Calculated properties

Ba2Mg2SnSi in P4mm by r²SCAN -> mean Bader charge (Ba) 1.16 e, mean Bader charge (Mg) 1.45 e, mean Bader charge (Sn) -2.57 e, mean Bader charge (Si) -2.64 e
BiIn2CrO6 in R3 by r2SCAN+U -> bulk modulus 167 GPa
La2Fe2Sn2C in C2/m by r²SCAN -> electrons per atom (filled shells, Sn 5s) 1.4, band centre from the Fermi level (filled shells, Sn 5s) -7.67 eV, electrons per atom (filled shells, Sn 5p) 3.0, band centre from the Fermi level (filled shells, Sn 5p) -2.41 eV, electrons per atom (filled shells, C 2p) 3.2, band centre from the Fermi level (filled shells, C 2p) -3.27 eV
ordered Mg0.75Cd0.25O in P3m1 by PET-OMAD-S (machine-learned potential) -> elastic constant C44 33.29 GPa, Poisson's ratio (Hill average) 0.350, longitudinal speed of sound in a polycrystal 6.357 km/s, transverse speed of sound in a polycrystal 3.051 km/s, elastic Debye temperature 434.9 K